{"formula": "Ba9Ca3La4Fe8O30", "sg": "No. 1", "xc": "r2SCAN+U", "elastic constant (C45) [GPa]": 1.8, "elastic constant (C46) [GPa]": 0.2, "elastic constant (C56) [GPa]": -1.4}
{"formula": "Gd(NO3)(OH)2", "sg": "P21", "xc": "r2SCAN+rVV10 and HSE06", "elastic constant (C46) [GPa]": 2.5}
{"formula": "Eu2Cu(SO4)2(TeO3)2", "sg": "No. 2", "xc": "r2SCAN meta-GGA", "elastic constant (C44) [GPa]": 30.4, "elastic constant (C55) [GPa]": 44.2, "elastic constant (C66) [GPa]": 28.3, "elastic constant (C14) [GPa]": 10.5, "elastic constant (C15) [GPa]": 0.4, "elastic constant (C16) [GPa]": 9.2}
{"formula": "La6GaSi2", "sg": "Immm", "xc": "r2SCAN meta-GGA", "elastic constant (C11) [GPa]": 70.5, "elastic constant (C12) [GPa]": 25.5, "elastic constant (C13) [GPa]": 29.7, "elastic constant (C22) [GPa]": 80.6, "elastic constant (C23) [GPa]": 26.5, "elastic constant (C33) [GPa]": 66.2}
{"formula": "La6MnSn2S14", "sg": "No. 143", "xc": "r2SCAN meta-GGA", "elastic constant (C15) [GPa]": 1.3}
{"formula": "PbZrO4", "sg": "No. 88", "xc": "r2SCAN meta-GGA", "elastic constant (C11) [GPa]": 353, "elastic constant (C12) [GPa]": 121, "elastic constant (C13) [GPa]": 94.8, "elastic constant (C33) [GPa]": 249, "elastic constant (C44) [GPa]": 29.5, "elastic constant (C66) [GPa]": 10.7}
{"formula": "Bi2MgPdO6", "sg": "No. 14", "xc": "r2SCAN meta-GGA", "elastic constant (C46) [GPa]": 0.1}
{"formula": "Cd3Te2Se", "sg": "No. 9", "xc": "r2SCAN+rVV10 and r2SCAN", "elastic constant (C11) [GPa]": 69.1, "elastic constant (C12) [GPa]": 37.0, "elastic constant (C13) [GPa]": 32.7, "elastic constant (C22) [GPa]": 68.8, "elastic constant (C23) [GPa]": 33.0, "elastic constant (C33) [GPa]": 73.0}
{"formula": "Y2Co", "sg": "No. 12", "xc": "r2SCAN meta-GGA", "elastic constant (C44) [GPa]": 28.2, "elastic constant (C55) [GPa]": 29.6, "elastic constant (C66) [GPa]": 32.4, "elastic constant (C15) [GPa]": 5.5, "elastic constant (C25) [GPa]": 1.4, "elastic constant (C35) [GPa]": 7.9}
{"formula": "Ni3PtGa3Al", "sg": "No. 146", "xc": "r2SCAN meta-GGA", "elastic constant (C11) [GPa]": 257, "elastic constant (C12) [GPa]": 123, "elastic constant (C13) [GPa]": 133, "elastic constant (C33) [GPa]": 255, "elastic constant (C44) [GPa]": 78.9, "elastic constant (C14) [GPa]": 1.8}
{"formula": "Li2AgSn", "sg": "No. 225", "xc": "r2SCAN meta-GGA", "elastic constant (C11) [GPa]": 51.2, "elastic constant (C12) [GPa]": 43.2, "elastic constant (C44) [GPa]": 45.3}
{"formula": "BaY2Ni4Ga2", "sg": "C2/m", "xc": "r2SCAN meta-GGA", "elastic constant (C44) [GPa]": 47.3, "elastic constant (C55) [GPa]": 28.3, "elastic constant (C66) [GPa]": 24.5, "elastic constant (C15) [GPa]": -8.1, "elastic constant (C25) [GPa]": 5.1, "elastic constant (C35) [GPa]": 13.4}
{"formula": "MnUSe3", "sg": "No. 63", "xc": "r2SCAN meta-GGA", "elastic constant (C44) [GPa]": 31.1, "elastic constant (C55) [GPa]": 37.4, "elastic constant (C66) [GPa]": 31.1}
{"formula": "MgNiP2O7", "sg": "No. 2", "xc": "r2SCAN+U", "elastic constant (C45) [GPa]": -16.2, "elastic constant (C46) [GPa]": 3.3, "elastic constant (C56) [GPa]": -4.6}
{"formula": "La2Pd4AgGa3", "sg": "No. 115", "xc": "r2SCAN meta-GGA", "elastic constant (C11) [GPa]": 118, "elastic constant (C12) [GPa]": 80.7, "elastic constant (C13) [GPa]": 107, "elastic constant (C33) [GPa]": 118, "elastic constant (C44) [GPa]": 28.9, "elastic constant (C66) [GPa]": 8.9}
{"formula": "CaPd12Bi3", "sg": "No. 123", "xc": "r2SCAN meta-GGA", "elastic constant (C11) [GPa]": 184, "elastic constant (C12) [GPa]": 105, "elastic constant (C13) [GPa]": 111, "elastic constant (C33) [GPa]": 173, "elastic constant (C44) [GPa]": 53.5, "elastic constant (C66) [GPa]": 44.5}